Calculations on Ac$_6$CmO$_{12}$ (R-3) with r²SCAN shifted to the HSE06 gap yield a calculated E$_{onset}$ − E$_g$ of 0.08 eV, a photon energy hν at the 10 per micron onset of direct absorption of 2.55 eV, a direct absorption coefficient at 589 nm of 4.7 per μm and a photovoltaic efficiency limit of a 0.5 μm film from direct optical transitions of 27.1 %.
Calculations on Cs$_2$ZnPdCl$_6$ (I4/mmm) with r²SCAN+rVV10 shifted to the HSE06 gap yield a calculated E$_{onset}$ − E$_g$ of 0.30 eV, a photon energy hν at the 10 per micron onset of direct absorption of 2.75 eV, a direct absorption coefficient at 589 nm of 0.00 per μm and a photovoltaic efficiency limit of a 0.5 μm film from direct optical transitions of 6.7 %.
With r²SCAN+rVV10 shifted to the HSE06 gap, we obtain for Bi$_4$In$_9$Ga$_3$S$_{24}$ (Pm) a calculated E$_{onset}$ − E$_g$ of 0.29 eV, a photon energy hν at the 10 per micron onset of direct absorption of 3.23 eV, a direct absorption coefficient at 589 nm of 0.00 per μm and a photovoltaic efficiency limit of a 0.5 μm film from direct optical transitions of 5.4 %.
Calculations on TiAtCl$_2$ (Amm2) with r²SCAN+U+rVV10 shifted to the HSE06 gap yield a calculated E$_{onset}$ − E$_g$ of 0.06 eV, a photon energy hν at the 10 per micron onset of direct absorption of 2.57 eV, a direct absorption coefficient at 589 nm of 0.00 per μm and a photovoltaic efficiency limit of a 0.5 μm film from direct optical transitions of 15.1 %.
Calculations on BaBiTe$_2$F (P4/nmm) with r²SCAN shifted to the HSE06 gap + SOC yield a calculated E$_{onset}$ − E$_g$ of 0.23 eV, a direct absorption coefficient at 589 nm of 46 per μm and a photovoltaic efficiency limit of a 0.5 μm film from direct optical transitions of 6.6 %.
With r²SCAN+rVV10 shifted to the HSE06 gap, we obtain for Rb$_5$CuP$_2$ (P6$_3$/mmc) a calculated E$_{onset}$ − E$_g$ of 0.67 eV, a photon energy hν at the 10 per micron onset of direct absorption of 2.03 eV, a direct absorption coefficient at 589 nm of 16 per μm and a photovoltaic efficiency limit of a 0.5 μm film from direct optical transitions of 15.4 %.
With r²SCAN+rVV10 shifted to the HSE06 gap, we obtain for CdTe (cadmium(II) telluride) (Pbca) a calculated E$_{onset}$ − E$_g$ of 0.14 eV, a photon energy hν at the 10 per micron onset of direct absorption of 2.77 eV, a direct absorption coefficient at 589 nm of 4.0 per μm and a photovoltaic efficiency limit of a 0.5 μm film from direct optical transitions of 25.6 %.
Calculations on C$_{23}$H$_{13}$NO$_2$ (P2$_1$/m) with r²SCAN+rVV10 shifted to the HSE06 gap yield a calculated E$_{onset}$ − E$_g$ of 0.04 eV, a photon energy hν at the 10 per micron onset of direct absorption of 3.12 eV, a direct absorption coefficient at 589 nm of 0.00 per μm and a photovoltaic efficiency limit of a 0.5 μm film from direct optical transitions of 14.1 %.
Calculations on Sr$_4$Bi$_2$S (Cmce) with r²SCAN+rVV10 shifted to the HSE06 gap yield a calculated E$_{onset}$ − E$_g$ of 0.17 eV, a photon energy hν at the 10 per micron onset of direct absorption of 1.83 eV, a direct absorption coefficient at 589 nm of 24 per μm and a photovoltaic efficiency limit of a 0.5 μm film from direct optical transitions of 27.4 %.
Calculations on Ge$_3$Si (P-4m2) with r²SCAN shifted to the HSE06 gap yield a calculated E$_{onset}$ − E$_g$ of 0.76 eV, a photon energy hν at the 10 per micron onset of direct absorption of 2.31 eV, a direct absorption coefficient at 589 nm of 4.0 per μm and a photovoltaic efficiency limit of a 0.5 μm film from direct optical transitions of 16.9 %.
With r²SCAN shifted to the HSE06 gap, we obtain for TlAgRuF6 (C2) a calculated E$_{onset}$ − E$_g$ of 0.04 eV, a photon energy hν at the 10 per micron onset of direct absorption of 3.60 eV, a direct absorption coefficient at 589 nm of 0.00 per μm and a photovoltaic efficiency limit of a 0.5 μm film from direct optical transitions of 4.5 %.
With r²SCAN+rVV10 shifted to the HSE06 gap, we obtain for Ba2BeNpS5 (Cmc21) a calculated E$_{onset}$ − E$_g$ of 0.10 eV, a photon energy hν at the 10 per micron onset of direct absorption of 3.33 eV, a direct absorption coefficient at 589 nm of 0.00 per μm and a photovoltaic efficiency limit of a 0.5 μm film from direct optical transitions of 8.4 %.
With r²SCAN shifted to the HSE06 gap, we obtain for CuSi2P3 (Cc) a calculated E$_{onset}$ − E$_g$ of 0.90 eV, a photon energy hν at the 10 per micron onset of direct absorption of 2.18 eV, a direct absorption coefficient at 589 nm of 7.2 per μm and a photovoltaic efficiency limit of a 0.5 μm film from direct optical transitions of 13.3 %.
Calculations on AgCu$_6$VMo$_5$O$_{24}$ (P1) with r²SCAN shifted to the HSE06 gap yield a calculated E$_{onset}$ − E$_g$ of 0.03 eV, a photon energy hν at the 10 per micron onset of direct absorption of 2.45 eV, a direct absorption coefficient at 589 nm of 0.00 per μm and a photovoltaic efficiency limit of a 0.5 μm film from direct optical transitions of 12.4 %.
With r²SCAN shifted to the HSE06 gap, we obtain for Li$_2$Mo$_3$S$_4$ (P1) a calculated E$_{onset}$ − E$_g$ of 0.13 eV, a photon energy hν at the 10 per micron onset of direct absorption of 2.40 eV, a direct absorption coefficient at 589 nm of 0.00 per μm and a photovoltaic efficiency limit of a 0.5 μm film from direct optical transitions of 15.4 %.
With r²SCAN shifted to the HSE06 gap, we obtain for SbP4O12 (P21) a calculated E$_{onset}$ − E$_g$ of 0.07 eV, a photon energy hν at the 10 per micron onset of direct absorption of 1.33 eV, a direct absorption coefficient at 589 nm of 0.00 per μm and a photovoltaic efficiency limit of a 0.5 μm film from direct optical transitions of 18.3 %.
Calculations on ZnMoF$_6$ (C2/m) with r²SCAN+U+rVV10 shifted to the HSE06 gap yield a calculated E$_{onset}$ − E$_g$ of 0.48 eV, a photon energy hν at the 10 per micron onset of direct absorption of 5.52 eV, a direct absorption coefficient at 589 nm of 0.00 per μm and a photovoltaic efficiency limit of a 0.5 μm film from direct optical transitions of 1.1 %.
With r²SCAN+rVV10 shifted to the HSE06 gap, we obtain for Cs$_2$Li$_2$HfPo$_4$ (C222) a calculated E$_{onset}$ − E$_g$ of 0.56 eV, a photon energy hν at the 10 per micron onset of direct absorption of 2.95 eV, a direct absorption coefficient at 589 nm of 0.00 per μm and a photovoltaic efficiency limit of a 0.5 μm film from direct optical transitions of 9.4 %.
Calculations on AlGeTe (R-3m) with r²SCAN+rVV10 shifted to the HSE06 gap yield a calculated E$_{onset}$ − E$_g$ of 0.52 eV, a photon energy hν at the 10 per micron onset of direct absorption of 2.80 eV, a direct absorption coefficient at 589 nm of 6.1 per μm and a photovoltaic efficiency limit of a 0.5 μm film from direct optical transitions of 20.0 %.
With r²SCAN shifted to the HSE06 gap, we obtain for Nb$_3$Si(PO$_4$)$_6$ (R3) a calculated E$_{onset}$ − E$_g$ of 0.02 eV, a photon energy hν at the 10 per micron onset of direct absorption of 1.23 eV, a direct absorption coefficient at 589 nm of 0.00 per μm and a photovoltaic efficiency limit of a 0.5 μm film from direct optical transitions of 20.4 %.
Calculations on Rb$_3$PaNp$_3$S$_8$ (R-3m) with r²SCAN+rVV10 shifted to the HSE06 gap yield a calculated E$_{onset}$ − E$_g$ of 0.21 eV, a photon energy hν at the 10 per micron onset of direct absorption of 2.14 eV, a direct absorption coefficient at 589 nm of 6.3 per μm and a photovoltaic efficiency limit of a 0.5 μm film from direct optical transitions of 26.9 %.
Calculations on BaCa4Te5 (C2/m) with r²SCAN shifted to the HSE06 gap + SOC yield a calculated E$_{onset}$ − E$_g$ of 0.90 eV, a photon energy hν at the 10 per micron onset of direct absorption of 3.19 eV, a direct absorption coefficient at 589 nm of 0.00 per μm and a photovoltaic efficiency limit of a 0.5 μm film from direct optical transitions of 4.5 %.
Calculations on Rb$_2$PdS$_2$ (Immm) with r²SCAN+rVV10 shifted to the HSE06 gap yield a calculated E$_{onset}$ − E$_g$ of 0.64 eV, a photon energy hν at the 10 per micron onset of direct absorption of 3.28 eV, a direct absorption coefficient at 589 nm of 0.00 per μm and a photovoltaic efficiency limit of a 0.5 μm film from direct optical transitions of 3.9 %.
Calculations on Sr$_2$ZnRhO$_6$ (P2$_1$/c) with r²SCAN shifted to the HSE06 gap yield a calculated E$_{onset}$ − E$_g$ of 0.20 eV, a photon energy hν at the 10 per micron onset of direct absorption of 1.53 eV, a direct absorption coefficient at 589 nm of 41 per μm and a photovoltaic efficiency limit of a 0.5 μm film from direct optical transitions of 28.6 %.